crystal; symmetry; theory; remark; result
BeSiSb₂; I-42d; HSE06+SOC; -; "Sa (undoped, 600 K) 67 uV/K; Sa (undoped, 900 K) 47 uV/K; intrinsic Scc(600 K) 224 uV/K; intrinsic Scc(900 K) 150 uV/K"
In₃SnO₆; R3; r2SCAN+rVV10; -; "mass density 7.18 g/cm^3; formation energy with respect to competing phases 108 meV/atom; E_coh 4.61 eV/atom; total density of states (TDOS) at EF 0.09 per eV per atom"
CaMgF₄; I4₁md; HSE06+BSE; doubtful: differences from other cells or methods may come from unequal k-meshes, smearings or other settings; "binding energy Eb of the lowest-energy direct exciton 1.652 eV; first bright exciton energy EX 7.585 eV"
Cmce BaB2Se6(001) on Cc Cu2GeSe3(010); -; r2SCAN+rVV10; -; "work of interfacial separation 0.245 J/m^2; shortest film–substrate distance 3.41 Å; interfacial dipole shift 0.0265 eV"